First-principles data

| Compound | Symmetry | Case | Functional | net magnetization [Bohr magnetons per atom] |
|---|---|---|---|---|
| Mn5RhIr4Pd | I4mm | - | DFT (r2SCAN) | 0.00 |
| Cu4Te5O12Cl4 | P4/n | - | r²SCAN+U | 0.00 |
| TiHg | - | (101) film, t ≈ 14 Å, outermost Hg atoms replaced with Ag | DFT (r2SCAN) | 0.67 |
| LaCoCuGa2 | P4/nmm | - | DFT (r2SCAN) | 0.00 |
| Co2FeNi3 | P4/mmm | - | PBEsol+SOC | 1.29 |
| MnNi3Al2 | P-3m1 | - | DFT (r2SCAN) | 0.00 |
| NbWFe2Co8 | P-4m2 | (1+1) SL | mBEEF | 1.33 |
| KSc30Se45 | C2/m | - | DFT (r2SCAN) | 0.00 |